First-principles data

Q: What does r2SCAN give for Mn5Ni8Sn3 (R-3m)?
A: The ΔH_f is -0.24 eV per atom.

Q: What does PET-OMat-S (machine-learned potential) give for GaAlNi (Amm2)?
A: The ΔH_f is -0.36 eV per atom.

Task: estimate the r2SCAN result for Sn4AuRh3La2 (P-4m2).
Answer: ΔH_f -0.76 eV per atom

Q: What does rev-vdW-DF2 give for 4Hb-TaS2 (P63/mmc)?
A: The ΔH_f is -1.13 eV per atom.
As measured, TaS2 (hexagonal) has a formation enthalpy of -1.223 eV/atom (298 K).

Task: estimate the PBEsol result for HfTiGe (I4/mmm).
Answer: ΔH_f -0.73 eV per atom

Task: estimate the r2SCAN result for L12 AlNi3.
Answer: ΔH_f -0.42 eV per atom
Experiment gives AlNi3 (Pm-3m) a formation enthalpy of -36.6 kcal/mol (L1_2).

Q: What does r2SCAN give for Ca5Ru2N6 (C2/c)?
A: The ΔH_f is -0.71 eV per atom.

Task: estimate the r²SCAN+U result for MoZrScO6 (P42nm).
Answer: ΔH_f -3.10 eV per atom

Q: What does PET-OMat-S (machine-learned potential) give for CuI2 (C2/m) (remark: doubtful: it includes the strain energy of another functional's geometry)?
A: The ΔH_f is -0.23 eV per atom.

Task: estimate the r²SCAN+D3 result for rock-salt CaSe (Fm-3m).
Answer: ΔH_f -2.37 eV per atom
Experimentally, it has a formation enthalpy of -88 kcal/mol (298 K).

Task: estimate the r²SCAN+rVV10 result for K2NaInBr6 (P21/c).
Answer: ΔH_f -1.58 eV per atom

Task: estimate the r2SCAN result for orthorhombic Sr2Ge (Pnma).
Answer: ΔH_f -0.65 eV per atom

Task: estimate the r2SCAN result for AlPtMgLa (Cmc21).
Answer: ΔH_f -0.87 eV per atom

Q: What does mBEEF give for PuNaCO5 (P63/mmc) (remark: doubtful: it includes the strain energy of another functional's geometry)?
A: The ΔH_f is -2.42 eV per atom.

Task: estimate the r²SCAN+U result for ZrCo3O5 (P21/m).
Answer: ΔH_f -2.02 eV per atom

Q: What does PBEsol give for Be3Co4Ti (P4/mmm)?
A: The ΔH_f is -0.39 eV per atom.

Q: What does PBEsol give for Al6NbTi (Cmmm)?
A: The ΔH_f is -0.42 eV per atom.

Task: estimate the LDA result for ordered Ba0.25Ca0.75Se (P4/mmm).
Answer: ΔH_f -2.01 eV per atom

Task: estimate the r2SCAN result for Al2Ir3Sc (P4/mmm).
Answer: ΔH_f -1.04 eV per atom

Q: What does PBEsol give for BiCu5 (C2/m)?
A: The ΔH_f is 0.21 eV per atom.

Task: estimate the r2SCAN result for Lu2(CN2)3 (R32).
Answer: ΔH_f -0.87 eV per atom

Task: estimate the PBEsol result for Ca2BaAs2 (P-3m1).
Answer: ΔH_f -1.18 eV per atom

Q: What does r2SCAN give for SnAlMg4 (P4/mmm)?
A: The ΔH_f is -0.05 eV per atom.

Task: estimate the r²SCAN+rVV10 result for Y4BiPTe2 (P2/m).
Answer: ΔH_f -1.56 eV per atom

Q: What does PET-MAD-S 1.6 (machine-learned potential) give for Ti2ZnPb (P4/mmm)?
A: The ΔH_f is -0.13 eV per atom.

Task: estimate the MS-PBEl result for Ag4Cu5 (I4/m) (remark: doubtful: it includes the strain energy of another functional's geometry).
Answer: ΔH_f 0.14 eV per atom

Q: What does WC give for BiMnO3 (Pm-3m) (remark: doubtful: it includes the strain energy of another functional's geometry)?
A: The ΔH_f is -1.38 eV per atom.

Task: estimate the r²SCAN+SOC result for Cu2HgPbTe4 (I-42m).
Answer: ΔH_f -0.16 eV per atom

Q: What does LDA give for ordered GaSn0.5Ge0.5Se (R3m) (remark: doubtful: it includes the strain energy of another functional's geometry)?
A: The ΔH_f is -0.23 eV per atom.

Q: What does r2SCAN give for TaTlS3 (Pnma)?
A: The ΔH_f is -0.97 eV per atom.

Task: estimate the r2SCAN result for SnPb5Si2 (Amm2).
Answer: ΔH_f 0.30 eV per atom

Q: What does PET-OMAD-S+D3(BJ) (machine-learned potential) give for Zn4BeMgSe2Te4 (Cm)?
A: The ΔH_f is -0.48 eV per atom.